MgYPdAg (space group F$\bar{4}$3m) was studied in MACE-MPA-0 (machine-learned potential), where its formation energy equals -0.5 eV per atom. Within DFT-r2SCAN, Hf2PdCu3Al2 (space group P-4m2) is found to have a formation energy of -0.5 eV per atom. Within r2SCAN+rVV10, Rb4PdSbCl12 (space group P4/mmm, No. 123) is found to have a formation energy of -1.6 eV per atom. Sr$_4$N$_2$HI (space group R$\bar{3}$m) was studied in DFT-r2SCAN, where its formation energy equals -1.0 eV per atom. Within DFT-r2SCAN, Pr3(BO3)2Cl3 (space group P63/m) is found to have a formation energy of -3.1 eV per atom. WRe$_3$C$_4$ (space group P$\bar{6}$m2) was studied in DFT-r2SCAN, where its formation energy equals 0.1 eV per atom. KCdZnCl$_5$ (space group C2/c) was studied in r2SCAN+rVV10, where its formation energy equals -1.7 eV per atom. Within DFT-PBEsol, Ca2Pb4Se3S3 (space group Pmmm) is found to have a formation energy of -1.0 eV per atom.